First-principles data

tetragonal Ru(CO)6(BF4)2 in I4/m by r2SCAN+rVV10 -> volume per atom 12.5 Å^3/atom
tetragonal CaY4Mg5 in P4/mmm by r²SCAN (remark: metallic, and in good metals electrons carry most of the heat) -> B/G ratio 1.65, longitudinal wave speed cL 4.88 km/s, shear sound velocity 2.83 km/s, vm 3.14 km/s, Debye temperature 306 K, κph,min 0.63 W/mK
rhombohedral cesium hexafluoroosmate(V) in R-3 by HSE06 -> heat of formation -2.33 eV atom⁻¹
trigonal Mg2In2SeS4 in P-3m1, at T = 600 K by r2SCAN+rVV10 -> κL along a 4.0 W/mK, κ_lat (b axis) 4.0 W/mK
orthorhombic SnVO4 in Cmmm by PBEsol+DMFT at 600 K -> magnetic-ion PDOS normalized to the total DOS at the poorer DMFT gap edge (0 when the gap is absent or determined by a wide band) 85 %
Zr4NiPt3Ge4 in Pm by r²SCAN -> heat of formation -1.02 eV atom⁻¹
tetragonal La5GaSe8 in I-4 by r2SCAN+rVV10 -> energy offset between the first and second valence bands 0.76 eV
triclinic C9H16B10O in P-1 by r2SCAN+rVV10 shifted to the HSE06 gap -> refractive index (589 nm, 50° from c) 1.72, n (E ∥ a, λ = 589 nm) 1.87, refractive index (589 nm, 40° from c) 1.93
tetragonal Lu2MgZrN4 in I4/mmm by r²SCAN -> shear modulus 147 GPa, Young's modulus (Y) 350 GPa
cubic CuY3N in Pm-3m by r²SCAN -> computed band gap 0.00 eV
tetragonal Cu3MnSe4 in I-42m by r²SCAN -> d ln μ/d ln V of the magnetic moment μ 0.93, bulk modulus B 65.6 GPa
orthorhombic Ir5Al6 in Immm by r²SCAN -> ρλ along the worst axis 30.3 ×10⁻¹⁶ Ω m²
TlS2Cl4 in P1 by r2SCAN+rVV10 -> Bader partial charge averaged over Tl sites 1.04 e, Bader partial charge averaged over S sites 0.26 e, Bader partial charge averaged over Cl sites -0.39 e
triclinic MgGa8Al2 in P-1 by r²SCAN -> zz component of the Mg electric-field-gradient tensor in its principal axis system -0.61 ×10²¹ V/m², EFG asymmetry parameter η at the Mg site 0.19, magnitude of e²qQ/h at the Mg site 2.93 MHz, highest zero-field quadrupole resonance frequency of the Mg nuclei 0.873 MHz, zz component of the Al electric-field-gradient tensor in its principal axis system 0.55 ×10²¹ V/m², EFG asymmetry parameter η at the Al site 0.16
orthorhombic La2Cu2Sn in Cmmm by r²SCAN -> La-5d N(EF) per eV per La atom 1.08, La-4f N(EF) per eV per La atom 0.10, Cu-3d N(EF) per eV per Cu atom 0.069, Sn-5s N(EF) per eV per Sn atom 0.035, Sn-5p N(EF) per eV per Sn atom 0.43
monoclinic KTaS5 in P21/c, interstitial H by r2SCAN with HSE06 band edges -> (-1/+1) charge transition level above the VBM 1.09 eV, (-1/+1) charge transition level below the CBM 1.33 eV
a-Hf0.55Lu0.34Al0.11O1.775 by r2SCAN+rVV10 (remark: a learned potential made the glass; this method failed its lab check; its conductivities tend to be low) -> harmonic Allen-Feldman heat conductivity at 300 K 0.750 W/mK, thermal diffusivity D at T = 300 K 0.309 mm²/s
Bi6MgO12 in R-3, (14-50) surface by r²SCAN (remark: perhaps lowered by a distortion) -> surface energy σ 0.20 J/m²
monoclinic lead titanate in P21/m by HSE06 -> ion-clamped dielectric constant 4.71, refraction index 2.17, birefringence Δn 0.115, below-bandgap Fresnel reflectance 0.136, electronic polarisability 10.1 Å³ per formula unit; vs experiment: PbTiO3 (P4mm): electronic permittivity = 6.25; PbTiO3 (tetragonal, P4mm): refractive index = 2.75 (at 589 nm)
triclinic CoAlW2O8 in P-1 by r2SCAN+U (remark: without LO-TO splitting) -> highest optical phonon frequency at Γ 888 1/cm
monoclinic Sc3Au2Al3Zn in Cm by HSE06 (remark: doubtful: it includes the strain energy of another functional's geometry) -> mixing enthalpy with respect to C2/m Sc3Au2Zn4 and C2/m Sc3Au2Al4 -11.23 meV atom⁻¹
trigonal TlAgTiBr6 in P312 by r2SCAN+rVV10 -> computed min. direct gap 0.98 eV, computed band gap including spin-orbit coupling 0.76 eV
trigonal Nb3Fe8Al in P3m1 by r²SCAN -> magnetic moment at the Al site -0.11 μB
monoclinic La(CN2)Cl in P21/m by r²SCAN -> computed band gap 3.68 eV